Calculated properties

Compound; Space group; System; Theory; Remark; Enthalpy relative to the I4/mmm phase [meV/atom]
BaPd2As2; P4/mmm; at 3 GPa; DFT-LDA; doubtful: it includes the strain energy of another functional's geometry; 24.69